Computed values

Q: What does HSE give for PdCu$_{2}$In (space group P4/mmm, tetragonal) (remark: doubtful: it includes the strain energy of another functional's geometry)?
A: The formation energy is -0.3 eV per atom.

Q: What does r2SCAN+rVV10 give for Rb$_{3}$MgNp$_{3}$S$_{8}$ (space group C2/m, monoclinic)?
A: The formation energy is -1.8 eV per atom.

Task: estimate the r²SCAN result for Pd8Sb2P (space group C2/m).
Answer: formation energy -0.4 eV per atom

Q: What does r2SCAN+D3(BJ) give for SrAu$_{2}$Te$_{2}$ (space group P$\bar{3}$m1, trigonal)?
A: The formation energy is -0.8 eV per atom.

Task: estimate the r²SCAN result for VRh2 (space group I4/mmm).
Answer: formation energy -0.3 eV per atom

Q: What does r²SCAN give for Mg3Al4Ge2 (space group P-62m)?
A: The formation energy is -0.1 eV per atom.

Q: What does r²SCAN give for Ta$_{2}$Ni$_{4}$Zn$_{3}$ (space group P$\bar{3}$m1, trigonal)?
A: The formation energy is -0.2 eV per atom.

Q: What does r²SCAN give for TiCr4Al (space group F-43m)?
A: The formation energy is 0.1 eV per atom.